Computed values

At the r2SCAN+rVV10 level, rhombohedral zinc metagermanate (0001) deposited on rhombohedral aluminum carbide (0001) shows a work per unit area to separate the interface into two free surfaces of 0.969 J m-2, a minimum atom–atom distance between film and substrate of 2.06 angstrom and a dipole potential step across the interface of 0.451 eV.
According to r2SCAN+rVV10, monoclinic tantalum diantimonide (001) deposited on cubic LaPd3(110) has a work per unit area to separate the interface into two free surfaces of 3.00 J m-2, a minimum atom–atom distance between film and substrate of 2.46 angstrom and a contact potential across the interface of -0.459 eV.
At the r2SCAN+rVV10 level, an osmium(0001) coating on hafnium silicate (100) (remark: this method failed a lab check: a work of adhesion's change between two substrates) shows a reversible work per unit area to separate the interface into two free surfaces of 1.24 J m-2, an adhesion work (no more than twice the surface energy of the metal) of 1.24 J m-2 and a contact angle of 131 deg.
At the r2SCAN+rVV10 level, tetragonal InGaP2(001) [zincblende (100)] deposited on orthorhombic distrontium silicide (001) shows a work per unit area to separate the interface into two free surfaces of 1.39 J m-2, a minimum atom–atom distance between film and substrate of 2.38 angstrom and a dipole potential step across the interface of 2.13 eV.
According to r2SCAN+rVV10, P6/mmm NdGa2(10-11) on F-43m BAs(110) (remark: this method failed a lab check: work of separation) has a work per unit area to separate the interface into two free surfaces of 1.60 J m-2.
According to r2SCAN+rVV10, bcc potassium(100) deposited on cubic lanthanum(100) has a work per unit area to separate the interface into two free surfaces of 0.501 J m-2, a minimum atom–atom distance between film and substrate of 4.21 angstrom and a contact potential across the interface of -0.591 eV.
At the r2SCAN+rVV10 level, orthorhombic V2MoO8(010) deposited on trigonal tin disulfide (0001) shows a work per unit area to separate the interface into two free surfaces of 0.123 J m-2, a minimum atom–atom distance between film and substrate of 3.02 angstrom and a dipole potential step across the interface of 0.564 eV.
According to r2SCAN+rVV10, Fm-3m NaBr(100) on Fm-3m KI(110) has a work per unit area to separate the interface into two free surfaces of 0.227 J m-2, a minimum atom–atom distance between film and substrate of 3.15 angstrom and a dipole potential step across the interface of 0.228 eV.
According to r2SCAN+rVV10, P-62m CaAgP(10-10) on P4/nbm BaAl2Te4(100) has a work per unit area to separate the interface into two free surfaces of 0.88 J m-2, a minimum atom–atom distance between film and substrate of 2.38 angstrom and a dipole potential step across the interface of -1.06 eV.
At the r2SCAN+rVV10 level, Im-3m Fe(110) on Fm-3m Li2O(111) (remark: this method failed a lab check: work of separation) shows a work per unit area to separate the interface into two free surfaces of 0.646 J m-2.
At the r2SCAN+rVV10 level, rhombohedral diyttrium carbide (0001) deposited on rhombohedral molybdenum disulfide (0001) (remark: this method failed a lab check: work of separation) shows a work per unit area to separate the interface into two free surfaces of 1.78 J m-2.
At the r2SCAN+rVV10 level, L12 HfIr3(110) deposited on rhombohedral KSmS2(10-14) (remark: this method failed a lab check: work of separation) shows a work per unit area to separate the interface into two free surfaces of 2.18 J m-2.
At the r2SCAN+rVV10 level, P-4m2 AlInAs2(001) [zincblende (100)] on I-42m Cu2CdGeSe4(001) shows a work per unit area to separate the interface into two free surfaces of 1.21 J m-2, a minimum atom–atom distance between film and substrate of 2.34 angstrom and a dipole potential step across the interface of 0.309 eV.
According to r2SCAN+rVV10, P63/m Ti3Se4(10-10) on Pnma TiSi(001) has a work per unit area to separate the interface into two free surfaces of 1.70 J m-2, a minimum atom–atom distance between film and substrate of 2.52 angstrom and a contact potential across the interface of -0.39 eV.
According to r2SCAN+rVV10, Pmc21 InGaN2(100) [wurtzite (11-20)] on P4/nmm LaSF(101), fit 2 has a work per unit area to separate the interface into two free surfaces of 1.57 J m-2, a minimum atom–atom distance between film and substrate of 2.06 angstrom and a dipole potential step across the interface of 0.352 eV.
At the r2SCAN+rVV10 level, cubic lead selenide (100) deposited on orthorhombic lead bromide (100) shows a work per unit area to separate the interface into two free surfaces of 0.35 J m-2, a minimum atom–atom distance between film and substrate of 2.80 angstrom and a dipole potential step across the interface of -0.97 eV.
According to r2SCAN+rVV10, Fm-3m Co2FeAl(100) on P4/nmm LaSF(001) (remark: this method failed a lab check: work of separation) has a work per unit area to separate the interface into two free surfaces of 2.63 J m-2.
At the r2SCAN+rVV10 level, orthorhombic molybdenum trioxide (100) deposited on orthorhombic germanium selenide (001) shows a work per unit area to separate the interface into two free surfaces of 0.34 J m-2, a minimum atom–atom distance between film and substrate of 2.81 angstrom and a dipole potential step across the interface of 1.99 eV.
According to r2SCAN+rVV10, R-3m MgAl2Se4(0001) on P213 RuSi(100) has a work per unit area to separate the interface into two free surfaces of 0.655 J m-2, a minimum atom–atom distance between film and substrate of 2.52 angstrom and a dipole potential step across the interface of -0.599 eV.
At the r2SCAN+rVV10 level, cubic cadmium telluride (110) deposited on trigonal neodymium oxyselenide (01-11) shows a work per unit area to separate the interface into two free surfaces of 0.356 J m-2, a minimum atom–atom distance between film and substrate of 2.29 angstrom and a dipole potential step across the interface of 0.851 eV.
At the r2SCAN+rVV10 level, cubic sodium chloride (100) deposited on cubic cesium lead chloride (110), coincidence cell 2 shows a work per unit area to separate the interface into two free surfaces of 0.225 J m-2, a minimum atom–atom distance between film and substrate of 2.72 angstrom and a dipole potential step across the interface of -0.485 eV.
According to r2SCAN+rVV10, tetragonal Sr4P2O(110) deposited on cubic lead selenide (110), coincidence cell 2 has a work per unit area to separate the interface into two free surfaces of 0.981 J m-2, a minimum atom–atom distance between film and substrate of 2.33 angstrom and a dipole potential step across the interface of -2.36 eV.
At the r2SCAN+rVV10 level, titanium disilicide (001) (Fddd) deposited on monoclinic manganese phosphorus trisulfide (001) (remark: this method failed a lab check: work of separation) shows a work per unit area to separate the interface into two free surfaces of 0.65 J m-2.
According to r2SCAN+rVV10, Pna21 ZnGeN2(100) on P21/c HfO2(10-1) has a work per unit area to separate the interface into two free surfaces of 2.16 J m-2, a minimum atom–atom distance between film and substrate of 1.77 angstrom and a dipole potential step across the interface of -0.0656 eV.